DFT results

r²SCAN+rVV10 run on Cs2RbKI4 (P2/m) finished: E_above_hull = 26 meV/atom, cohesive energy per atom = 2.87 eV atom⁻¹, mass per unit volume = 3.66 g cm⁻³, spin-orbit-corrected formation energy per atom = -1.712 eV atom⁻¹
r2SCAN run on tetragonal Pt4RhMg5 (P4/mmm) finished: absorption cross section per particle volume (C_abs/V) for a small sphere immersed in water, 400 to 700 nm = 21 μm²/μm³, absorption cross section per particle volume (C_abs/V) for a small sphere immersed in water, 700 to 1350 nm = 3.6 μm²/μm³
r2SCAN run on orthorhombic Yb3B5O12 (Pmna) (remark: the magnetic order is undecided) finished: net magnetic moment μ = 0.15 μB per atom
r2SCAN run on tetragonal Fe2LaP2 (I4/mmm) (remark: The state that began with all its spins parallel has lost its moments, and lies 107 meV per spin above this order in r2SCAN, which is far less than parallel spins do in the model. So its spins don't follow the model, and none of these values can be relied on) finished: T_N = 694 K, T_MF = 919 K, Weiss temperature θ_W = -813 K, magnon band width = 415 meV, max. magnon speed = 110 km/s
r2SCAN run on hexagonal CuPt2Mg3La3 (P-62m) finished: mean Bader atomic volume of lanthanum = 23.8 Å³, mean Bader atomic volume of magnesium = 9.5 Å³, mean Bader atomic volume of platinum = 36.5 Å³, mean Bader atomic volume of copper = 39.7 Å³
r2SCAN run on tetragonal Ga4Zn3MgSr2 (P-4m2) finished: electronic density of states at the Fermi level N(E_F) = 0.40 per eV per atom
r2SCAN run on tetragonal gadolinium fluorosulfide(001) slab (P4/nmm) finished: surface ionisation energy = 6.87 eV
HSE06 run on In4GaP5 (I-4), -4.5% uniaxial strain along [100] finished: lowest zone-centre optic mode frequency (negative when imaginary) = 81.21 cm^-1
r2SCAN run on orthorhombic NiYSi3 (Cmmm) finished: maximum phonon energy = 60 meV
r2SCAN run on tetragonal B2AsP(100) slab (P-4m2), top layer BAs, then BP and, on the other side, top layer BP, then BAs finished: avg. surface energy γ_s = 1.80 J m-2, depth of empty surface states below the conduction band minimum = 0.85 eV, isotropic part of the mean tensile surface stress = 0.1 N/m
r2SCAN run on monoclinic indium disilicate (C2/m), under an applied pressure of 3 GPa finished: electron effective mass = 0.38 m_0
RPA@r²SCAN run on tetragonal Ti2CaSrN4 (P4mm) finished: formation energy = -1.44 eV atom⁻¹
r2SCAN run on orthorhombic Rh2TaScSb2 (Pmn2_1) finished: principal EFG component V_zz at the Sc site = 1.12 ×10²¹ V/m², η_Q(Sc) = 0.28, Sc quadrupolar coupling magnitude = 5.96 MHz, highest Sc NQR frequency = 1.27 MHz, principal EFG component V_zz at the Ta site = -2.98 ×10²¹ V/m², η_Q(Ta) = 0.82
r²SCAN+rVV10 run on amorphous SiO2-CaO (molar ratio 59.2:40.8) (remark: a learned potential made the glass) finished: electronic dielectric constant = 2.57, static relative permittivity = 8.02
r2SCAN run on cubic AlRhZrMg (F-43m) finished: strongest IR peak position = 160 cm^-1, highest infrared intensity among the vibrational modes = 1825 km/mol, total integrated IR intensity = 1963 km/mol, maximum polar LO phonon wavenumber = 339 cm^-1
PBEsol+D3(BJ) run on orthorhombic Ag2GeTe3(010) slab (Cmc2_1), film 11.4 angstroms in thickness finished: conduction band minimum below the vacuum level = 4.56 eV
r2SCAN run on tetragonal Al9Sc2Y (P4/mmm) finished: formation energy = -0.46 eV atom⁻¹
r²SCAN+rVV10 run on monoclinic C16H16Se2 (P2_1/c) finished: volume per atom = 9.3 Å3/atom
r2SCAN run on NdMn6Sn6 (Immm) finished: net non-4f spin moment including spin–orbit interaction = 2.25 μB per formula unit
HSE06 run on CsNdO2 (P63/mmc), electrons finished: peak relaxation-time-normalized power factor at 300 K = 11 ×10¹⁰ W/(m K² s), peak relaxation-time-normalized power factor at 600 K = 32 ×10¹⁰ W/(m K² s), peak relaxation-time-normalized power factor at 900 K = 56 ×10¹⁰ W/(m K² s)
DD-r²SCANH run on tetragonal disodium cyanamide (I4/mmm) finished: excess of the smallest direct bandgap over the fundamental bandgap at the DD-r2SCANH level = 0.61 eV
r2SCAN run on tetragonal IrTi (P4/mmm) finished: CIE L* = 79, CIELAB red-green coordinate a* = -2, b* (CIELAB color) = 0.00, CIELAB chroma C* = 2
r2SCAN run on Sc3Au2Sn (Cmmm) finished: shortest Sc–Au bond length = 2.92 Å, shortest Sc–Sn bond length = 2.99 Å
PBEsol run on monoclinic VMgF6 (C2/m), +1% equibiaxial strain in (100) finished: highest spin moment of any atom = 0.891 Bohr magnetons, strain energy E_s = 0.682 meV/atom, average of the two in-plane principal stresses (tension taken as positive) = 0.792 GPa